ZrSn3S3Se5 [No. 156] was studied in rVV10, where its cell volume per atom equals 25.6 Å^3/atom.
Within r2SCAN+rVV10, Zr2PtS6 [P-3m1] is found to have a cell volume per atom of 21.4 Å^3/atom.
Within r²SCAN, Hf2TaV3C4 [No. 5] is found to have a cell volume per atom of 12.5 Å^3/atom.
Within GFN1-xTB (tight binding), Ge5Si2C [No. 156] (+1.5% uniaxial strain parallel to [11-20]) is found to have a cell volume per atom of 21.0 Å^3/atom.
BaAg2ZnGe [No. 44] was studied in r²SCAN, where its cell volume per atom equals 23.2 Å^3/atom.
CoAuS2 [No. 194] was studied in r²SCAN, where its cell volume per atom equals 16.9 Å^3/atom.
Within r2SCAN+rVV10, SrBiCl5 [No. 29] (treated as non-magnetic) is found to have a cell volume per atom of 25.1 Å^3/atom.
Sc2CuGa3 [No. 69] was studied in r²SCAN, where its cell volume per atom equals 17.0 Å^3/atom.
IrSiSe [P21/c] was studied in r²SCAN, where its cell volume per atom equals 17.4 Å^3/atom.
YScS3 [No. 63] was studied in optPBE-vdW, where its cell volume per atom equals 20.9 Å^3/atom.
Within SG4, BaAg2Pd [Cmcm] is found to have a cell volume per atom of 23.8 Å^3/atom.
Within r2SCAN+U, Tl2SrMnF6 [No. 59] is found to have a cell volume per atom of 18.0 Å^3/atom.
CuGeP2 [No. 122] was studied in MS0, where its cell volume per atom equals 18.5 Å^3/atom.
Within r²SCAN, Na4Pa3NpN8 [R-3m] is found to have a cell volume per atom of 15.4 Å^3/atom.
Within HSE06, SrPt3Ga2 [No. 191] is found to have a cell volume per atom of 18.4 Å^3/atom.
W3Ag [No. 71] was studied in r²SCAN, where its cell volume per atom equals 16.2 Å^3/atom.